First-principles data

We ran DFT (r2SCAN) on Ta4NbC4H (space group I4/m) and found that its E_f is -0.65 eV/atom.
We ran DFT (PBE) on Ta4NbSi2B (space group Cc) and found that its E_f is -0.66 eV/atom.
We ran rev-vdW-DF2 on ordered WTe0.25S0.75Se (space group No. 6) and found that its E_f is -0.63 eV/atom.
We ran DFT (r2SCAN) on the Ca-Zn-Al compound CaZn2Al2 (space group No. 139) and found that its ρ(300 K) is 8.6 uOhm cm.
When the La-Ni-Zn compound La2Ni6Zn11 (space group No. 166) is calculated with DFT (r2SCAN), the density is 7.95 g/cc, the cohesive energy of the solid is 2.96 eV/atom and the Fermi-level density of states is 0.61 per eV per atom.
We ran DFT (PBEsol) on ordered Ga0.25Al0.75Sb0.5As0.5 (space group No. 6) (-1% axial strain in the [010] direction) and found that its cell volume per atom is 25.7 Å3/atom.
We ran derived from r2SCAN and from AFQMC on cohesion (with the RPA's size correction) on CaCN2 (space group No. 166) and found that its AFQMC cohesive energy density is 0.394 eV/Å³.
When MgTeO3·6H2O (space group R3) is calculated with r2SCAN+D3, the E_f is -1.26 eV/atom.
We ran hybrid DFT (HSE06) on Nb(BO3)(TeO3) (space group P3) and found that its calculated energy band gap is 4.43 eV.
When Bi2GeO4F2 (space group I4/mmm) is calculated with DFT (PBE), the E_f is -1.56 eV/atom.
We ran DFT (r2SCAN) on Na2Ni3O6 (space group C2/m) and found that its density is 4.65 g/cc, its energy relative to the most stable decomposition products is -2 meV per atom and its cohesive energy of the solid is 4.33 eV/atom.
When hafnium vanadium titanium nitride (Hf2VTiN4) (space group No. 139) is calculated with DFT (PBEsol) (remark: not the ground state), the bulk modulus B is 266 GPa.